Calculated properties

1. CaPdPt2B (P4/mmm): r2SCAN formation energy -0.68 eV per atom
2. Pd9Bi2Te (No. 123): r2SCAN plasma frequency 3.49 eV, rms Fermi velocity 2.91 ×10⁵ m/s, resistivity times mean free path 14.0 ×10⁻¹⁶ Ω m², lowest plasma frequency 3.46 eV, highest plasma frequency 3.54 eV, resistivity times mean free path along best axis 13.7 ×10⁻¹⁶ Ω m²
3. BiInTeO6 (No. 163), at 300 K: r2SCAN frequency below which heat is carried in 100 nm grains (50%) 66 cm-1, frequency below which heat is carried in 100 nm grains (90%) 332 cm-1
4. ordered Ga0.25Al1.75O3 (No. 148): r2SCAN highest polar longitudinal frequency 883 cm-1
5. K3NaPu2O9 (No. 164): r2SCAN energy above hull 47 meV/atom, cohesive energy 4.68 eV/atom, density 5.60 g/cm³, formation energy with spin-orbit coupling -2.379 eV/atom
6. YOI (No. 129): r2SCAN+rVV10 energy above hull 0.0 meV/atom, cohesive energy 5.93 eV/atom, density 5.44 g/cm³, formation energy with spin-orbit coupling -3.037 eV/atom
7. ZnO (P63mc), Ga migration by the vacancy mechanism, wurtzite, on Zn's site, paired with a vacancy of Zn, charge -1: r2SCAN migration barrier (within the (0 0 1) plane) 1.45 eV, top of the highest hop in which the guest moves 1.45 eV, upper bound on the migration barrier (in all three dimensions) 1.86 eV
8. GeCl (R-3m), (0001) surface: r2SCAN surface energy 0.02 J/m²
9. SrCu(SO4)2 (No. 2): r2SCAN rms displacement at 298 K (Sr, a) 0.100 Å, rms displacement at 298 K (Sr, b) 0.111 Å, rms displacement at 298 K (Sr, c) 0.127 Å, rms displacement at 298 K (Cu, a) 0.082 Å, rms displacement at 298 K (Cu, b) 0.094 Å, rms displacement at 298 K (Cu, c) 0.096 Å
10. RuSbS (No. 14), O atom occupying a S lattice site (OS): r2SCAN with HSE06 band edges (remark: further charges may be stable) transition level above valence band (0/-1) 1.23 eV, transition level below conduction band (0/-1) 0.31 eV, transition level above valence band (-1/-2) 1.39 eV, transition level below conduction band (-1/-2) 0.15 eV
11. CsYIn2I6 (No. 146): r2SCAN+rVV10 field gradient Vzz (Cs) 2.48 ×10²¹ V/m², field gradient's asymmetry (Cs) 0.00, quadrupole coupling size (Cs) 0.206 MHz, highest NQR line (Cs) 0.044 MHz, field gradient Vzz (Y) -0.69 ×10²¹ V/m², field gradient's asymmetry (Y) 0.00
12. Sc2CoAs (No. 38): HSE06 shear modulus (Hill average) 72.50 GPa, Young's modulus (Hill average) 179.2 GPa, Poisson's ratio (Hill average) 0.236, longitudinal speed of sound in a polycrystal 6.237 km/s, transverse speed of sound in a polycrystal 3.665 km/s, elastic Debye temperature 468.5 K
13. Co2RuAl3 (No. 123): r2SCAN net magnetic moment 0.00 μB per atom
14. Cs2Li2CeO4 (No. 12): r2SCAN field gradient Vzz (Cs) -8.66 ×10²¹ V/m², field gradient's asymmetry (Cs) 0.19, quadrupole coupling size (Cs) 0.718 MHz, highest NQR line (Cs) 0.153 MHz, field gradient Vzz (Li) 0.194 ×10²¹ V/m², field gradient's asymmetry (Li) 0.28
15. Sn2C3 (No. 74): PET-OMAD-S (machine-learned potential) (remark: doubtful: it includes the strain energy of another functional's geometry) formation energy 1.03 eV per atom
16. AgFeV2O7 (P-1): r2SCAN+U elastic constant (C11) 164 GPa, elastic constant (C12) 54.7 GPa, elastic constant (C13) 76.8 GPa, elastic constant (C22) 117 GPa, elastic constant (C23) 65.8 GPa, elastic constant (C33) 156 GPa